Computed values

compound	space group	case	functional	remark	result	expt.
Sr₂AlSi	P2₁/m, No. 11	-	r²SCAN	-	interband ε_2 at 0.5 eV 3.9; interband ε_2 at 0.75 eV 8.2; interband ε_2 at 1 eV 9.7; interband ε_2 at 1.25 eV 10; interband ε_2 at 1.5 eV 13; interband ε_2 at 2 eV 13	-
PbCrO(BO₃)	Pnma, No. 62	at 300 kelvin	r2SCAN+U	-	phonon frequency at which cumulative κ_lat reaches 50% of the total 42 cm⁻¹; phonon frequency at which cumulative κ_lat reaches 90% of the total 192 cm⁻¹	-
interface of InₓAl₁₋ₓP (x = 0.4375) with AlₓGa₁₋ₓAs (x = 0.8125), (001) orientation, at the in-plane lattice constant of GaAs	-	-	HSE06 with spin–orbit coupling	-	hole barrier from the first layer into the second layer -0.359 eV; computed band gap E_g of the first layer 2.177 eV; computed band gap E_g of the second layer 1.967 eV	-
Ni₆In₂C	P4/mmm, No. 123	-	r²SCAN	-	Re ε_r at 633 nm wavelength -3.8; imaginary part of the dielectric function at 633 nm 14	-
TiVRu	Cmcm, No. 63	-	r²SCAN	-	mean Bader basin volume V_Bader of Ti 10.0 Å³; mean Bader basin volume V_Bader of V 12.8 Å³; mean Bader basin volume V_Bader of Ru 19.4 Å³	-
LaMgPdGe2	I-4m2	(103) surface, ending in Mg over Ge	r²SCAN	-	work function φ 3.56 eV	-
Sc₃HfPt₄	Pmmm, No. 47	-	r²SCAN	-	unscreened free-electron (Drude) plasma energy 5.81 eV; minimum principal-axis bare plasma energy ħω_p,min 5.01 eV; lowest plasmon energy 2.60 eV; spectral width of the transmission window above the plasmon 0.00 eV; localised surface plasmon Q factor (−ε_1/ε_2) for 633 nm light 0.89; solar-weighted absorptance of an optically thick sample 35 %	-
ZrTiBi	I4/mmm, No. 139	-	r²SCAN	-	logarithmic volume derivative of the magnetic moment 2.15	-
InBr2	Pnna	-	r2SCAN's bands fitted to HSE06's (with spin-orbit coupling)	-	HSE06+SOC band gap of the bands used 3.19 eV	-
lanthanum calcium borate (CaLa₂B₁₀O₁₉)	C2, No. 5	-	r²SCAN	signs depend on the cell's orientation	electronic part of the linear electro-optic coefficient r12 -0.56 pm/V; electronic part of the linear electro-optic coefficient r61 -0.58 pm/V; electronic part of the linear electro-optic coefficient r43 0.17 pm/V; electronic part of the linear electro-optic coefficient r22 0.40 pm/V; electronic part of the linear electro-optic coefficient r52 0.03 pm/V; electronic part of the linear electro-optic coefficient r32 0.16 pm/V	-
Li₃In₂	R-3m, No. 166	-	r²SCAN	-	modulus of rigidity 25.7 GPa; elastic modulus 61.7 GPa; Poisson's ratio σ 0.20; density 4.39 g/cm3; bulk modulus B 33.9 GPa; universal elastic anisotropy (A_U) 2.7	-
ZrTi₂H₄	Fd-3m, No. 227	-	derived from the RPA on formation and cohesion (on r2SCAN's orbitals)	-	E_form(RPA) normalised by the number of H atoms -0.776 eV	-
calcium niobium oxynitride (CaNbO₂N)	Pmc2₁, No. 26	electrons in the conduction band	HSE06 with spin–orbit coupling	-	S (900 K, doping 1e+18 cm⁻³) -767 uV/K; S (900 K, doping 1e+19 cm⁻³) -568 uV/K; S (900 K, doping 1e+20 cm⁻³) -371 uV/K; S (900 K, doping 1e+21 cm⁻³) -178 uV/K	-
TlTcCl₄	P-1, No. 2	-	r2SCAN+rVV10	-	E_hull 65 meV/atom; cohesive energy E_c 3.46 eV atom⁻¹; density 4.66 g/cm3; formation enthalpy with spin-orbit coupling -1.049 eV atom⁻¹	-
HgF₂ (100) deposited on SnF₄ (001)	-	-	r2SCAN+rVV10 with HSE06 band edges	-	hole barrier from the film into the substrate 2.33 eV; electron barrier from the substrate into the film -0.726 eV	-
V₂PtC	R-3m, No. 166	-	r²SCAN	-	V_zz(V) 0.83 ×10²¹ V/m²; asymmetry parameter of the electric field gradient at V 0.00; magnitude of e²qQ/h at the V site 1.04 MHz; highest NQR transition frequency for V 0.223 MHz; asymmetry parameter of the electric field gradient at C 0.00	-
Rb2NaLiZn2Se4	C222	-	GGA-PBEsol	-	V/N 24.9 Å3/atom	-
RuNi₈	I4/mmm, No. 139	Ru_Ni× (next to 11 Ni and 1 Ru), periodic cell with 27 atoms	DFT-LDA	doubtful	net μ_spin per cell 12.56 μ_B	-
Sr₃In₄Ge₂	C2/m, No. 12	-	r²SCAN	-	formation energy per atom -0.57 eV atom⁻¹	-
Cs2NaMnI6	P-3m1	-	r2SCAN+U+rVV10	-	magnetic moment per atom 0.40 μB/atom	-
ScNi₂TaO₆	R3, No. 146	-	HSE12s	-	computed bandgap 5.68 eV	-
TaRu₅Al₄	P4/mmm, No. 123	-	PET-OMAD-S (machine-learned potential)	without LO-TO splitting	highest-frequency Γ mode without LO–TO splitting 362 cm⁻¹	-
largely disordered La₃Y on an amorphous ZrO₂ substrate, with 7 interfacial O atoms per nm²	-	-	r2SCAN with HSE06 band edges	a learned potential made the glass; doubtful	Schottky barrier to the valence band 4.392 eV	-
LaNi₂GeAs	P4/nmm, No. 129	-	r²SCAN	-	La 5d PDOS at E_F (states/eV/La atom) 0.40; La 4f PDOS at E_F (states/eV/La atom) 0.092; Ni 3d PDOS at E_F (states/eV/Ni atom) 0.56; Ge 4s PDOS at E_F (states/eV/Ge atom) 0.067; Ge 4p PDOS at E_F (states/eV/Ge atom) 0.23; As 4s PDOS at E_F (states/eV/As atom) 0.023	-
Zr₆BSb₂	P-62m, No. 189	-	r²SCAN	-	magnitude of e²qQ/h at the Sb site 7.16 MHz; highest NQR transition frequency for Sb 2.15 MHz	-
yttrium orthoaluminate (YAlO₃)	Ia-3, No. 206	-	r²SCAN	-	formation energy per atom -3.59 eV atom⁻¹	YAlO3 (perovskite, Pnma): formation enthalpy = -1813.4 kJ/mol (298 K)
AlInAs₂ (001) [zincblende (100)] deposited on Si (100)	-	-	r2SCAN+rVV10 with HSE06 band edges	-	hole barrier from the film into the substrate -0.56 eV; electron barrier from the substrate into the film -0.27 eV	-
CsLaZnTe₃	Cmcm, No. 63	electrons in the conduction band	HSE06 with spin–orbit coupling	-	peak τ-scaled power factor σS²/τ at 300 K 7.5 ×10¹⁰ W/(m K² s); peak τ-scaled power factor σS²/τ at 600 K 16 ×10¹⁰ W/(m K² s); peak τ-scaled power factor σS²/τ at 900 K 26 ×10¹⁰ W/(m K² s)	-
Mn₇AuN₂	P4/mmm, No. 123	-	r²SCAN	-	interband ε_2 at 0.5 eV 18; interband ε_2 at 0.75 eV 17; interband ε_2 at 1 eV 17; interband ε_2 at 1.25 eV 20; interband ε_2 at 1.5 eV 20; interband ε_2 at 2 eV 16	-
AgBi2F12	P-1	-	r2SCAN+rVV10	-	percentage lattice strain Δa/a at 1% volume dilatation 0.50; per cent change in b-axis length for a unit-cell volume change of 1 per cent 0.30; relative change in cell parameter c (%) for a relative volume change of 1% 0.26	-
YB₂ (10-11) contact to K₂PdCl₄ (001)	-	-	r2SCAN+rVV10 with HSE06 band edges	this method failed a lab check: a barrier's change between two metals on one substrate	Schottky barrier to the conduction band 0.25 eV; Schottky barrier to the valence band 2.80 eV	-
CaAl₃	R-3m, No. 166	-	r²SCAN	-	modulus of rigidity 36 GPa; elastic modulus 90 GPa	-